Compound & Symmetry & System & Functional & Remark & Result \\
\hline
CaPtAgGe$_{2}$ & F222 & with the lattice vectors of SrPtAgGe$_{2}$ & SevenNet-0 (machine-learned potential) & without LO-TO splitting & highest Γ-point phonon frequency 178 cm⁻¹ \\
Sc$_{2}$HfInC & P4/mmm & - & OFR2 & - & formation energy per atom -0.73 eV per atom \\
CaCoSi2 & R-3m & - & DFT-r2SCAN & - & net magnetization 0.21 μ_B/atom \\
In$_{0.1875}$Al$_{0.625}$Ga$_{0.1875}$As$_{0.5}$P$_{0.5}$/Ge heterojunction, (110) orientation, at the in-plane lattice constant of Ge & - & - & HSE06 + SOC & - & valence band offset ΔE$_{v}$ (positive if lower in Ge) -1.237 eV; calculated E$_{g}$(In$_{0.1875}$Al$_{0.625}$Ga$_{0.1875}$As$_{0.5}$P$_{0.5}$) 2.035 eV; calculated E$_{g}$(Ge) 0.716 eV \\
CsLiHgF6 & P312 & - & DFT-PBEsol & - & mean atomic volume 18.6 Å^3/atom \\
RbLaSeS & R3m & - & r²SCAN+rVV10 & - & average frequency weighted by the Rb partial VDOS 79 cm⁻¹; average frequency weighted by the La partial VDOS 110 cm⁻¹; average frequency weighted by the Se partial VDOS 122 cm⁻¹; average frequency weighted by the S partial VDOS 192 cm⁻¹ \\
melt-quenched amorphous Al$_{0.72}$Zr$_{0.28}$O$_{x}$N$_{y}$ (N/(N+O) = 0.11) & - & - & r²SCAN+rVV10 & a learned potential made the glass & density 3.931 g/cm3; E-modulus 156.436 GPa; average cation coordination number 4.962; average bond length d$_{avg}$ 1.928 Å; ΔE$_{form}$ -3.104 eV per atom \\
CaPdUSe$_{3}$ & P2$_{1}$/m & - & DFT-r2SCAN & - & principal component of the electric field gradient at the calcium site 1.35 ×10²¹ V/m²; asymmetry parameter of the electric field gradient at Ca 0.45; Ca NQCC (absolute value) 1.33 MHz; highest NQR transition frequency for Ca 0.279 MHz \\
YMnFeGe$_{2}$ & - & (100) slab, ~8 Å thick, outermost Mn replaced by Cr & DFT-PBEsol & - & density of electronic states g(E) within roughly 0.2 eV on either side of the Fermi level 0.705 states/eV per atom; DOS spin polarization near E$_{F}$ -27.64 %; maximum atom-resolved spin moment 2.667 μB \\
BaCa$_{2}$Ga$_{2}$Ge$_{2}$ & Immm & - & DFT-r2SCAN & - & elastic stiffness constant C$_{44}$ 35.5 GPa; elastic stiffness constant C$_{55}$ 37.1 GPa; elastic stiffness constant C$_{66}$ 37.0 GPa \\
Nb6PtCu & Pm-3 & - & DFT-r2SCAN & metallic, and in good metals electrons carry most of the heat & B/G ratio 2.38; speed of sound (longitudinal) 5.55 km/s; speed of sound (transverse waves) 2.88 km/s; average elastic wave velocity v$_{m}$ 3.23 km/s; Debye temperature T$_{D}$ 374 K; κ$_{min}$ 0.95 W/(m·K) \\
Sr2Pt3GaAl4 & P-4m2 & - & DFT-r2SCAN & - & mean net atomic charge of Sr from Bader analysis 1.39 e; mean net atomic charge of Pt from Bader analysis -2.80 e; mean net atomic charge of Ga from Bader analysis -0.96 e; mean net atomic charge of Al from Bader analysis 1.65 e \\